compound, space group, method, result
Rb3Cd4In6, I4/mmm, r2SCAN+rVV10, volume of the conventional unit cell 884.3 Å³; number of formula units Z 2
RhRu5Y6, "Immm, orthorhombic", r2SCAN meta-GGA, volume of the conventional unit cell (Z = 2) 469.4 Å³